| formula | symmetry | case | functional | result |
|---|---|---|---|---|
| Sr8AuGa2 | C2/m | - | DFT-r2SCAN | modulus of rigidity 11.4 GPa; Young's modulus E 28.7 GPa; Poisson's ratio ν 0.26; crystal density 4.13 g/cc; incompressibility K 19.1 GPa; universal elastic anisotropy index 0.99 |
| BeH2O2 | P212121 | at 300 K | DFT-r2SCAN | frequency at 50% cumulative lattice thermal conductivity 107 cm-1; frequency at 90% cumulative lattice thermal conductivity 272 cm-1 |